Calculated properties

When TiNi2Cu [I4/mmm] is calculated with r2SCAN, the absolute value of the nuclear quadrupole coupling constant of nickel is 0.387 MHz, the highest nuclear quadrupole resonance frequency of nickel is 0.194 MHz, the EFG Vzz (Cu) is -4.09 ×10²¹ V/m², the EFG asymmetry parameter η at the Cu site is 0.00, the absolute value of the nuclear quadrupole coupling constant of copper is 21.8 MHz and the highest nuclear quadrupole resonance frequency of copper is 10.9 MHz. When BeZnCd4Se6 [Cm] (lattice fixed to that of BeZnCd4S6) is calculated with HSE06, the theoretical min. direct gap is 2.468 eV. We ran r2SCAN on half-Heusler HfRhSb and found that its cell volume per atom is 20.5 Å3/atom. When scheelite SrWO4 is calculated with vdW-DF, the mh* (harmonic average over directions) is 3.048 m0.